First-principles data

Y6RuPd5 [Cmmm]
functional: r²SCAN
states at the Fermi level: 0.54 per eV per atom

MgZr2Ir9 [P4/mmm]
functional: r²SCAN
states at the Fermi level: 0.84 per eV per atom